A F atom occupying an O lattice site in rutile (titanium dioxide) was studied in hybrid DFT (HSE06) (remark: sensitive to the host's soft mode), where its (1+/0) thermodynamic transition level above the valence band edge equals 3.11 eV and its (1+/0) thermodynamic transition level below the conduction band edge equals 0.28 eV.